When the (110) face of Ba$_{12}$Ga$_{3}$O$_{4}$ [Im$\bar{3}$, no. 204] (half a layer of Ba termination above Ba and, on the other side, half a layer of Ba termination above 2 Ba and Ba$_{2}$Ga$_{2}$O$_{2}$) is calculated with r²SCAN+rVV10, the mean surface energy is 0.55 J/m² and the mean tensile surface stress averaged over directions is 0.7 N/m.